DFT results

- FeCuBaYO5 [P4mm]: DFT-PBEsol (remark: not the ground state) density of states within about 0.2 eV of the Fermi level 0.237 states/eV per atom, spin polarisation near the Fermi level -9.53 %, largest spin moment on one atom 3.226 μB
- Co4LaCaB4 [P4/mmm]: DFT (r2SCAN) quadrupole coupling size (La) 125 MHz, highest NQR line (La) 26.7 MHz, field gradient Vzz (Co) 2.29 ×10²¹ V/m², field gradient's asymmetry (Co) 0.23, quadrupole coupling size (Co) 23.2 MHz, highest NQR line (Co) 4.95 MHz
- VCa2N3 [C2/c], at 300 K: DFT (r2SCAN) frequency below which heat is carried in 100 nm grains (50%) 95 cm-1, frequency below which heat is carried in 100 nm grains (90%) 327 cm-1
- wurtzite-stannite copper zinc silicon selenide: HSE06 with independent particles electronic permittivity by independent particles on HSE06's bands 6.71, absorption coefficient at 248 nm on HSE06's bands 75.12 per μm
- Au5CoNi2 [I4/mmm], on the lattice of Ir5CoNi2: DFT-PBEsol mean distance to the nearest neighbour 2.627 Å, mean distance from the Au site to its 12 nearest neighbours 2.632 Å
- In2NiPbO6 [R3]: r2SCAN+U magnetic moment 0.00 μB per atom
- Au3Pd2Mg4 [C2/m]: DFT (r2SCAN) shear modulus 39.0 GPa, Young's modulus 104 GPa, Poisson ratio 0.34, density 9.99 g/cm³, hydrostatic bulk modulus 106 GPa, universal anisotropy index 1.7
- Ir4Ca3Si4 [I-43m]: PBEsol+SOC highest phonon energy 63 meV
- GaInCuAgTe4 [I-4], Te vacancy defect (Vac_Te), in the growth that favours it most: r2SCAN+rVV10 with HSE06 band edges formation energy with Fermi level in mid gap 1.91 eV
- Na3AsBr6 [P21/c]: r2SCAN+rVV10 energy above hull 43 meV/atom, cohesive energy 2.76 eV/atom, density 3.81 g/cm³
- Ir4Sb9As3 [R3]: DFT (r2SCAN) density 9.12 g/cm³, energy above competing phases 30 meV/atom, cohesive energy 4.15 eV/atom
- Zr3HfSb2P2 [P3m1], -0.5% biaxial strain in the (10-10) plane: HSE12s+SOC theoretical band gap 0.00 eV
- cupric oxide [P4_2/mmc], at 300 K: DFT (r2SCAN) median free path (heat carriers) 94 nm, median speed (heat carriers) 4.4 km/s, median lifetime (heat carriers) 21 ps
- GdCmS3 [Pnma]: DFT (r2SCAN) sizes of spin moments (with spin-orbit coupling, Gd) 6.94 μB, sizes of spin moments (with spin-orbit coupling, Cm) 6.53 μB
- ZnHg2PbTe4 [P-4m2]: r2SCAN+rVV10+SOC formation energy -0.21 eV per atom
- gallium vanadate [C2/m], Ga-on-vanadium antisite (Ga_V): r2SCAN with HSE06 band edges (remark: further charges may be stable) zero phonon line (electron capture at charge -1) 1.92 eV, relaxation energy (electron capture at charge -1) 1.08 eV, mean phonon energy (electron capture at charge -1) 48 meV, lower bound on the Huang Rhys factor (electron capture at charge -1) 22.7, emission peak if radiative (electron capture at charge -1) 0.84 eV